[SevenNet-l3i5 (machine-learned potential)] HgAg2Yb3Ge3 (space group Cm): shear modulus (Hill average) = 24.64 GPa, Young's modulus (Hill average) = 64.69 GPa, highest zone-centre vibration of the computed cell = 166.3 cm⁻¹, energy relative to the Amm2 order = 1.438 meV/atom, Poisson's ratio (Hill average) = 0.313, longitudinal speed of sound in a polycrystal = 3.056 km/s
[DFT (PBEsol)] Sc2CoSi2 (space group P4/mbm): density of states within about 0.2 eV of the Fermi level = 0.733 states/eV per atom
[r2SCAN+rVV10 and r2SCAN] BaP2F12 (space group P1): strongest infrared line = 803 cm-1, strongest infrared line's intensity = 757 km/mol, total infrared intensity = 4501 km/mol, highest polar longitudinal frequency = 961 cm-1
[DD-RSH-CAM] AuCs2As (space group Cmcm), under biaxial strain of +0.75% in the (001) plane: computed smallest direct gap = 1.948 eV
[r2SCAN+U] Nb2NiO6 (space group Pbcn), V_Ni (q = 0) defect, nickel-rich environment: defect formation energy = 5.55 eV
[DFT (r2SCAN)] Al6Au2Pd (space group Immm): elastic constant (C11) = 180 GPa, elastic constant (C12) = 97.2 GPa, elastic constant (C13) = 76.9 GPa, elastic constant (C22) = 161 GPa, elastic constant (C23) = 97.4 GPa, elastic constant (C33) = 180 GPa
[TPSS] Al3PAs2 (space group I-4m2), under biaxial strain of -1% in the (001) plane: energy relative to the unstrained cell = 1.691 meV/atom, mean in-plane stress, positive in tension = -1.199 GPa
[r2SCAN+rVV10] niobium arsenide (001) deposited on nickel carbide (10-14): shortest distance across = 2.19 Å